MACE-MPA-0 (machine-learned potential) gives Cu2Pd8Pt (space group C2/m) a volume of the unit cell of 327.7 Å³, a number of formula units Z of 2 and a volume per atom of 14.89 Å³.
r²SCAN gives Re4Tc (space group Cmcm, No. 63) a unit cell volume (Z = 4) of 292.0 Å³.
PET-OMat-S (machine-learned potential) predicts that Nb3MoCo3 (space group P6mm, No. 183) has a cell volume (7 atoms) of 100.8 Å³.
r2SCAN+D3(BJ) gives Bi4SeTe5 (space group C2/m, No. 12) a conventional cell volume of 680.2 Å³ and a number of formula units Z of 2.
GGA-PBE predicts that LiMgHf2Sn2 (space group P-4m2, No. 115) has a cell volume of 126.8 Å³ and a number of atoms in the cell of 6.
GGA-PBE predicts that CuIn (space group Pm-3m) has a unit-cell volume (2 atoms) of 35.41 Å³.
GGA-PBEsol predicts that Ti (space group Fm-3m) has a unit cell volume of 67.09 Å³ and a number of atoms in the cell of 4.
GGA-PBEsol predicts that full-Heusler Co2FeAl has a cell volume V of 179.6 Å³ and a number of atoms in the cell of 16.
r²SCAN gives Ca2InGaN2 (space group P4mm, No. 99) a unit cell volume of 102.6 Å³, a number of formula units Z of 1 and a volume per atom of 17.10 Å³.
GGA-PBEsol gives FePd (iron palladium) (space group Pm-3m, No. 221) (remark: not the ground state) a conventional cell volume of 27.00 Å³ and a number of formula units Z of 1.
HSE gives Ga2PSb (space group C2/m, No. 12) a unit cell volume of 160.5 Å³ and a number of formula units Z of 2.
GGA-PBEsol predicts that Rb2BaSrI6 (space group R3) has a unit cell volume (hexagonal axes, 30 atoms) of 1516 Å³.
GGA-PBEsol predicts that SrFeRhAs2 (space group C2) (remark: doubtful: it relaxed to a cell whose proportions differ from the given one's by over 8%) has a volume of the conventional unit cell of 552.7 Å³ and a number of atoms in the cell of 30.
GGA-PBEsol gives K2CaSn2S4 (space group C2/m) a volume of the conventional unit cell of 539.5 Å³, a number of atoms in the cell of 18 and a volume per atom of 29.97 Å³.
r2SCAN+D3(BJ)-ATM+SOC predicts that LaAg4Si2 (space group I4/mmm, No. 139) has a cell volume V (Z = 2) of 263.2 Å³ and a volume per atom of 18.80 Å³.
HSE gives Sc2InAlGa2N6 (space group Pm) a unit cell volume (12 atoms) of 124.2 Å³.
r2SCAN+rVV10 gives chalcopyrite BeSiAs2 (space group I-42d) a volume of the unit cell (Z = 4) of 300.6 Å³.
revPBE gives hcp copper a unit cell volume (2 atoms) of 24.57 Å³.
SevenNet-0 (machine-learned potential) gives Cs2SnF3Br (space group I4mm) a unit-cell volume of 455.0 Å³ and a number of formula units Z of 2.
GGA-PBE predicts that CaCuN (space group P42/mmc, No. 131) has a conventional cell volume (Z = 2) of 92.94 Å³.
PET-OMat-S (machine-learned potential) predicts that Ca2Fe2Ge2C (space group C2/m, No. 12) has a cell volume V (14 atoms) of 237.1 Å³.
PET-OMat-S (machine-learned potential) predicts that Li3Mg5 (space group P3m1, No. 156) has a volume of the unit cell (8 atoms) of 172.8 Å³.
GGA-PBEsol gives Y2NbRu3 (space group Cmmm) a volume of the unit cell (12 atoms) of 213.2 Å³ and a volume per atom of 17.77 Å³.
BEEF-vdW gives TiTa3Nb2N6 (space group R32, No. 155) a unit cell volume (hexagonal axes, 36 atoms) of 381.7 Å³ and a volume per atom of 10.60 Å³.
HSE gives Ti3TaC2 (space group R-3m) a cell volume (hexagonal axes, Z = 6) of 476.4 Å³.
r²SCAN predicts that Fe4Ni (space group I4/m, No. 87) has a conventional cell volume of 116.1 Å³ and a number of formula units Z of 2.
PET-OMAD-S (machine-learned potential) gives ordered Zr0.25Hf0.75Si (space group Pmm2, No. 25) a unit cell volume of 138.7 Å³, a number of atoms in the cell of 8 and a volume per atom of 17.34 Å³.
r²SCAN gives Au5Ni (space group P4/mmm, No. 123) a unit cell volume of 97.94 Å³, a number of atoms in the cell of 6 and a volume per atom of 16.32 Å³.
r²SCAN gives ZrTi2Co (space group P4/mmm) a volume of the unit cell of 66.36 Å³, a number of atoms in the cell of 4 and a volume per atom of 16.59 Å³.
WC predicts that Cs2KRbAu2P2 (space group Pm, No. 6) has a volume of the conventional unit cell of 247.9 Å³ and a number of formula units Z of 1.
GAM gives Ti3Pt4 (space group I4/mmm) a unit cell volume (14 atoms) of 225.1 Å³.
r²SCAN predicts that PmPdSbO6 (space group P-31c, No. 163) has a volume of the conventional unit cell (Z = 2) of 238.7 Å³.